[rev-vdW-DF2] NbPd3 (Fmmm): unit cell volume (16 atoms) = 245.7 Å³, volume per atom = 15.35 Å³
[r²SCAN] CsLuSc₄Zr₂N₈ (R3̄m, no. 166): conventional cell volume (hexagonal axes, 48 atoms) = 633.6 Å³
[GGA-PBEsol] NaCoO₂ (P4/nmm, no. 129) (remark: not the ground state): unit cell volume (8 atoms) = 100.1 Å³
[GGA-PBE] RuWN₂ (P4/mmm, no. 123): unit cell volume = 40.76 Å³, number of atoms in the cell = 4
[r²SCAN] CsNaS (R3̄m, no. 166): unit-cell volume (hexagonal axes) = 622.0 Å³, number of atoms in the cell = 18, volume per atom = 34.56 Å³
[GGA-PBEsol] Cu₃Ga₂ (P3̄m1, no. 164): unit cell volume (5 atoms) = 69.25 Å³, volume per atom = 13.85 Å³
[r2SCAN+rVV10] CaZrHf₂O₇ (C2, no. 5): conventional cell volume (Z = 2) = 332.8 Å³
[GGA-PBEsol] NiAs-type MgTe (P63/mmc): unit cell volume = 103.1 Å³, number of formula units Z = 2, volume per atom = 25.77 Å³
[r²SCAN] C15 HfZn2 (Fd-3m): cell volume V (Z = 8) = 386.1 Å³
[r²SCAN] MgTi₂O₄ (Cmcm, no. 63): volume of the conventional unit cell = 272.8 Å³, number of formula units Z = 4
[vdW-DF-cx] Tl2Hg3S4 (C2/c): volume of the unit cell = 902.9 Å³, number of atoms in the cell = 36, volume per atom = 25.08 Å³
[r²SCAN] Ca3V2H4Si2O8 (P-1): unit cell volume = 222.1 Å³, number of formula units Z = 1
[rev-vdW-DF2] SiSSe (Pmm2): cell volume = 68.56 Å³, number of atoms in the cell = 3
[GGA-PBEsol] Mg3Y3RhCuZn (P-6): unit cell volume = 188.3 Å³, number of atoms in the cell = 9, volume per atom = 20.93 Å³
[GGA-PBEsol] Nb3VSe10 (Pm): volume of the unit cell = 356.9 Å³, number of formula units Z = 1, volume per atom = 25.49 Å³
[GGA-PBEsol] Ca₂IrNiO₆ (I4/m, no. 87): cell volume V = 216.3 Å³, number of atoms in the cell = 20, volume per atom = 10.82 Å³
[HSE] Zn₄SiGeO₈ (C2/m, no. 12): conventional cell volume = 284.9 Å³, number of formula units Z = 2
[MACE-MPA-0 (machine-learned potential)] Sb₃AlN₃P (P3m1, no. 156) (remark: doubtful: it relaxed to a cell whose proportions differ from the given one's by over 8%): cell volume V (8 atoms) = 177.0 Å³
[HSE] In4AlN2P3 (R3m): conventional cell volume (hexagonal axes, 30 atoms) = 605.9 Å³
[r²SCAN] Ag₂CuSiSSe₃ (Cm, no. 8): unit cell volume (Z = 2) = 359.5 Å³
[r2SCAN+D4] C₂O₂N₂S₂ (C2/c, no. 15): volume of the conventional unit cell (Z = 4) = 452.8 Å³
[r²SCAN] Ni₂TiGe (Fm3̄m, no. 225): unit cell volume (16 atoms) = 198.1 Å³
[r2SCAN+rVV10] CsK₂In₃Br₆ (C2/m, no. 12): conventional cell volume (Z = 2) = 806.6 Å³, volume per atom = 33.61 Å³
[PET-OMat-S (machine-learned potential)] cubic SrF2 (Fm-3m): unit-cell volume (Z = 4) = 201.8 Å³, volume per atom = 16.82 Å³
[r²SCAN] Au₂In₂Sb (P3̄m1, no. 164): unit cell volume = 120.6 Å³, number of atoms in the cell = 5, volume per atom = 24.12 Å³
[rev-vdW-DF2] C (Fmmm, no. 69): unit cell volume (8 atoms) = 70.28 Å³
[r²SCAN] Li₅SbO₄ (P2₁/m, no. 11): cell volume = 222.6 Å³, number of atoms in the cell = 20, volume per atom = 11.13 Å³
[SevenNet-l3i5+D3(BJ) (machine-learned potential)] Na₃LiS₄ (P3̄m1, no. 164): unit cell volume = 155.2 Å³, number of atoms in the cell = 8
[PET-MAD-S 1.6 (machine-learned potential)] Al₂S₃ (Cm, no. 8): conventional cell volume = 218.5 Å³, number of atoms in the cell = 10
[r2SCAN+SOC] Nb₂PtAl₃ (R3̄m, no. 166): unit cell volume (hexagonal axes) = 281.3 Å³, number of formula units Z = 3
[PET-OMat-S (machine-learned potential)] Co2CuAl (P4/mmm): unit cell volume = 45.58 Å³, number of atoms in the cell = 4
[revPBE] ScF3 (Pm-3m): unit cell volume = 68.53 Å³, number of formula units Z = 1, volume per atom = 17.13 Å³